With DFT-r2SCAN, we obtain for NaPdNp2S4 [Cmcm] an electrons per atom (filled shells, Pd 4d) of 9.1, a band centre from the Fermi level (filled shells, Pd 4d) of -2.49 eV, an electrons per atom (filled shells, Np 6d) of 2.2, an electrons per atom (filled shells, Np 5f) of 4.1, a band centre from the Fermi level (filled shells, Np 5f) of -0.86 eV and an electrons per atom (filled shells, S 3p) of 4.6.
Calculations on CeGdCu2O2Te2 [P4mm] with DFT-r2SCAN yield an electrons per atom (filled shells, Te 5s) of 1.7, a band centre from the valence band top (filled shells, Te 5s) of -12.32 eV, an electrons per atom (filled shells, Te 5p) of 4.8 and a band centre from the valence band top (filled shells, Te 5p) of -3.85 eV.